Simulation summary

[r²SCAN+U] thallium(I) hexanitrocobaltate(III) [Fm-3, No. 202]: average Tl vibrational frequency ωav = 39 1/cm, average Co vibrational frequency ωav = 329 1/cm, average N vibrational frequency ωav = 819 1/cm, average O vibrational frequency ωav = 438 1/cm
[DFT-r2SCAN] Ca3Ni4Ge4 [I-43m, No. 217]: elastic constant C11 = 160 GPa, elastic constant C12 = 63.4 GPa, elastic constant C44 = 41.2 GPa